Calculated properties

r²SCAN run on Ta5Si (Cmmm, No. 65) finished: Δ_SC = 0.074 meV, λ_L = 63 nm, SC coherence length (ξ) = 840 nm, phonon-enhanced Sommerfeld coefficient = 10 mJ/(K² mol of formula units), total DOS at the Fermi level (both spins) = 0.51 per eV per atom, ω_p = 3.8 eV
r²SCAN run on La10Sn4O3 (I4/mmm) finished: Δ_SC = 0.45 meV, relative width of the superconducting gap distribution = 30 %, λ_L = 80 nm, SC coherence length (ξ) = 98 nm, phonon-enhanced Sommerfeld coefficient = 57 mJ/(K² mol of formula units), total DOS at the Fermi level (both spins) = 0.84 per eV per atom
r²SCAN run on YPt2In (P63/mmc, No. 194) finished: Δ_SC = 0.059 meV, λ_L = 49 nm, SC coherence length (ξ) = 1300 nm, phonon-enhanced Sommerfeld coefficient = 8.2 mJ/(K² mol of formula units), total DOS at the Fermi level (both spins) = 0.60 per eV per atom, ω_p = 4.8 eV
r²SCAN run on YRh2B2C (I4/mmm, No. 139) finished: Δ_SC = 0.053 meV, λ_L = 50 nm, SC coherence length (ξ) = 1500 nm, phonon-enhanced Sommerfeld coefficient = 6.7 mJ/(K² mol of formula units), total DOS at the Fermi level (both spins) = 0.34 per eV per atom, ω_p = 4.7 eV